At the r2SCAN+rVV10 level, Y4AuTe2S (P2/m) shows a principal EFG component V<sub>zz</sub> at the S site of -1.02 ×10²¹ V/m², an EFG asymmetry parameter η at the S site of 0.33, a magnitude of e²qQ/h at the S site of 1.71 MHz and a maximum sulfur nuclear quadrupole resonance (NQR) frequency of 0.872 MHz.
At the r2SCAN level, Pd<sub>3</sub>SiY (P4mm) shows a principal EFG component V<sub>zz</sub> at the Y site of 2.03 ×10²¹ V/m², an EFG asymmetry parameter η at the Y site of 0.00, a principal EFG component V<sub>zz</sub> at the Si site of -2.19 ×10²¹ V/m² and an EFG asymmetry parameter η at the Si site of 0.00.